Calculated properties

* Y₃B (P6₃22): r²SCAN E_form -0.03 eV/atom
* MgNiFe₄O₈ (R3m): HSE electronic contribution to the dielectric constant 4.77, refractive index 2.18, Δn 0.076, reflectance in the transparent region below the gap 0.138, high-frequency polarizability α_∞ 19.8 Å³ per formula unit
* MgIr₄Zn₈ (I4/mmm): r²SCAN (remark: metallic, and in good metals electrons carry most of the heat) K/G 2.43, longitudinal speed of sound 4.41 km/s, transverse speed of sound 2.27 km/s, v_m 2.55 km/s, Debye temperature (Θ_D) 304 K, minimum phonon thermal conductivity 0.80 W/m-K
* YNiAl (Pnma): r²SCAN imaginary part of the interband dielectric function at 3 eV 11, imaginary part of the interband dielectric function at 5 eV 6.4
* TlPbCrCl₆ (P312): r2SCAN+U+rVV10 electron effective mass in the ab plane 4.0 m₀, m_e*[001] 3.6 m₀
* VCr₂Mn(100) surface (I4/mmm), 6.0 Å film: r²SCAN (remark: doubtful: it includes the strain energy of another functional's geometry) surface energy γ 2.34 J/m^2
* CaScB₃O₇ (P2₁): r²SCAN static dielectric constant κ 9.9
* Sr5Pt19 (R-3m): r²SCAN ρ × λ (worst axis) 30.6 ×10⁻¹⁶ Ω m²